Calculated properties

Q: What does r2SCAN shifted to the HSE06 gap give for BaNa6O4 (space group P4_2/nmc)?
A: The refractive index at 589 nm (E ⊥ c) is 1.77 and the real part of the refractive index for E ∥ c at 589 nm is 1.75.

Task: estimate the r²SCAN result for PdNi2Mo (space group Pmmm).
Answer: width of the hyperbolic frequency range 0.00 eV and average interband ε₂ between 800 and 2500 nm 50

Task: estimate the r²SCAN result for SnZn4Pt3Sr2 (space group P-4m2).
Answer: avg. Bader charge (Sr) 1.42 e, avg. Bader charge (Pt) -1.26 e, avg. Bader charge (Zn) 0.23 e and avg. Bader charge (Sn) 0.03 e

Task: estimate the HSE06 result for interstitial C in amorphous Zr2Al2O7 (remark: this method missed its lab check; a learned potential made the glass; often inside a band).
Answer: trap level σ over sites (vertical transition +2 → +3, energies from E_v) 0.14 eV

Task: estimate the r2SCAN with HSE06 band edges result for a Hf monovacancy in Bi2PdRuHf2 (space group I-42d) (under the most favorable growth conditions for the defect) (remark: further charges may be stable).
Answer: formation energy for E_F in the middle of the band gap 2.46 eV

Task: estimate the r2SCAN+rVV10 result for USe2Br2 (space group P-1).
Answer: shear elastic modulus 10 GPa and Young modulus 25 GPa

Task: estimate the r2SCAN+rVV10 result for Cr2AlC (0001) deposited on ScRh3 (111).
Answer: W_sep 5.35 J/m², shortest interatomic distance across the interface 2.56 Å and work function of Cr2AlC minus that of ScRh3 0.47 eV

Task: estimate the r²SCAN result for B2 CuPd (space group Pm-3m).
Answer: Pd 4d PDOS per atom integrated over occupied states 9.5, centroid of the occupied Pd 4d PDOS (E_F = 0) -2.37 eV, Cu 3d PDOS per atom integrated over occupied states 9.8 and centroid of the occupied Cu 3d PDOS (E_F = 0) -1.94 eV